DFT results

Task: estimate the PBEsol result for the Ti4CuGa5(110) surface [P4/m, #83] (13.1 Å slab).
Answer: near-Fermi-level density of states (DOS, window half-width ≈ 0.2 eV) 0.806 states/eV per atom

Q: What does PBEsol give for Co2Ga2Ge [P-3m1, #164]?
A: The near-Fermi-level density of states (DOS, window half-width ≈ 0.2 eV) is 0.652 states/eV per atom, the VRH shear modulus G is 79.83 GPa, the aggregate Young's modulus Y (VRH) is 206.0 GPa, the elastic tensor component C11 is 269.2 GPa, the elastic tensor component C12 is 122.9 GPa and the elastic tensor component C13 is 95.57 GPa.

Q: What does LDA give for SrIrCoO6 [P312, #149]?
A: The near-Fermi-level density of states (DOS, window half-width ≈ 0.2 eV) is 0.796 states/eV per atom.

Task: estimate the r2SCAN result for the CaZrP(100) surface [P4/nmm, #129] (18.5 Å slab).
Answer: near-Fermi-level density of states (DOS, window half-width ≈ 0.2 eV) 0.492 states/eV per atom